* GeRu2O5 (space group P21): DFT-r2SCAN unit cell volume (Z = 20) 1654 Å³